r2SCAN predicts that PSc$_{2}$Sn (Cmcm, no. 63) has a ΔE$_{hull}$ of 77 meV per atom, a crystal binding energy relative to isolated atoms of 4.79 eV/atom, an electronic density of states at the Fermi level N(E$_{F}$) of 0.38 per eV per atom, a γ$_{bare}$ of 3.60 mJ/(mol K²), a crystallographic density D$_{x}$ of 4.63 g/cm³ and a formation energy with SOC of -1.118 eV/atom.
PBEsol+DMFT gives Ti3PtAu2 (P4/mmm) a γ$_{el}$ of 31.584 mJ/(mol K²).
PBEsol+DMFT predicts that TaRhAu (I4mm) (-3.6% biaxial strain in the (001) plane) has a γ$_{el}$ of 4.254 mJ/(mol K²).
r2SCAN gives La2Sc3 (R-3m) a ΔE$_{hull}$ of 102 meV per atom, a crystal binding energy relative to isolated atoms of 3.89 eV/atom, an electronic density of states at the Fermi level N(E$_{F}$) of 0.99 per eV per atom, a γ$_{bare}$ of 11.65 mJ/(mol K²) and a crystallographic density D$_{x}$ of 4.71 g/cm³.
r2SCAN predicts that CoGa$_{2}$Sc (Pnma, no. 62) has a ΔE$_{hull}$ of 43 meV per atom, a crystal binding energy relative to isolated atoms of 4.09 eV/atom, an electronic density of states at the Fermi level N(E$_{F}$) of 0.60 per eV per atom, a γ$_{bare}$ of 5.60 mJ/(mol K²) and a crystallographic density D$_{x}$ of 6.59 g/cm³.
r2SCAN predicts that Fe$_{2}$Si$_{2}$Th (I4/mmm, no. 139) has a ΔE$_{hull}$ of 0.0 meV per atom, a crystal binding energy relative to isolated atoms of 5.46 eV/atom, an electronic density of states at the Fermi level N(E$_{F}$) of 0.48 per eV per atom, a γ$_{bare}$ of 5.70 mJ/(mol K²), a crystallographic density D$_{x}$ of 8.08 g/cm³ and a formation energy with SOC of -0.546 eV/atom.
r²SCAN+rVV10 gives CeAg3Br2Cl6 (C2/m) a ΔE$_{hull}$ of 33 meV per atom, a crystal binding energy relative to isolated atoms of 3.29 eV/atom, an electronic density of states at the Fermi level N(E$_{F}$) of 0.58 per eV per atom, a γ$_{bare}$ of 16.4 mJ/(mol K²) and a crystallographic density D$_{x}$ of 4.49 g/cm³.
PBEsol, harmonic gives SbTe$_{4}$Th$_{5}$ (P4/mmm, no. 123) (element: Te) an ω$_{upper}$/ω$_{lower}$ for the first phonon band gap (PBEsol, 1 if none) of 1, a PBEsol zero-point energy of 19.3 meV per atom, a phonon entropy at 298 K calculated with the PBEsol functional of 434 J/(mol K), an average Te vibrational frequency (PBEsol) of 112 1/cm, a mean force constant of Te (PBEsol) of 97 N/m and a one-dimensional root mean square displacement of tellurium atoms at 0 K (PBEsol) of 0.0354 Å.
r2SCAN gives In$_{2}$MnPd$_{8}$ (C2/m, no. 12) a ΔE$_{hull}$ of 57 meV per atom, a crystal binding energy relative to isolated atoms of 4.14 eV/atom, an electronic density of states at the Fermi level N(E$_{F}$) of 0.38 per eV per atom, a γ$_{bare}$ of 9.8 mJ/(mol K²) and a crystallographic density D$_{x}$ of 10.86 g/cm³.
PBEsol+DMFT gives Co4Ni6CuRu (I4/mmm) a γ$_{el}$ of 210.7 mJ/(mol K²).
r2SCAN predicts that Ga$_{2}$Pd$_{8}$Sc (C2/m, no. 12) has a ΔE$_{hull}$ of 63 meV per atom, a crystal binding energy relative to isolated atoms of 4.48 eV/atom, an electronic density of states at the Fermi level N(E$_{F}$) of 0.39 per eV per atom, a γ$_{bare}$ of 10.0 mJ/(mol K²) and a crystallographic density D$_{x}$ of 10.32 g/cm³.
r2SCAN predicts that NbTi$_{2}$Zn$_{3}$ (P4/mmm, no. 123) has a ΔE$_{hull}$ of 21 meV per atom, a crystal binding energy relative to isolated atoms of 3.59 eV/atom, an electronic density of states at the Fermi level N(E$_{F}$) of 0.48 per eV per atom, a γ$_{bare}$ of 6.72 mJ/(mol K²) and a crystallographic density D$_{x}$ of 6.86 g/cm³.
r2SCAN predicts that Zr2MoCu (P4/mmm) has a ΔE$_{hull}$ of 47 meV per atom, a crystal binding energy relative to isolated atoms of 5.32 eV/atom, an electronic density of states at the Fermi level N(E$_{F}$) of 0.83 per eV per atom, a γ$_{bare}$ of 7.80 mJ/(mol K²) and a crystallographic density D$_{x}$ of 7.89 g/cm³.
r2SCAN gives Sc2Ir2Ga3Al (Cm) a ΔE$_{hull}$ of 78 meV per atom, a crystal binding energy relative to isolated atoms of 5.12 eV/atom, an electronic density of states at the Fermi level N(E$_{F}$) of 0.55 per eV per atom, a γ$_{bare}$ of 10.40 mJ/(mol K²), a crystallographic density D$_{x}$ of 8.76 g/cm³ and a formation energy with SOC of -0.819 eV/atom.
r2SCAN predicts that Cu$_{6}$MoSe$_{8}$Ti (P$\bar{4}$2m, no. 111) has a ΔE$_{hull}$ of 0.0 meV per atom, a crystal binding energy relative to isolated atoms of 3.91 eV/atom, an electronic density of states at the Fermi level N(E$_{F}$) of 0.12 per eV per atom, a γ$_{bare}$ of 4.6 mJ/(mol K²) and a crystallographic density D$_{x}$ of 5.48 g/cm³.
r2SCAN predicts that LaPS (Pnma, no. 62) has a ΔE$_{hull}$ of 62 meV per atom, a crystal binding energy relative to isolated atoms of 5.26 eV/atom, an electronic density of states at the Fermi level N(E$_{F}$) of 0.005 per eV per atom, a γ$_{bare}$ of 0.036 mJ/(mol K²) and a crystallographic density D$_{x}$ of 4.87 g/cm³.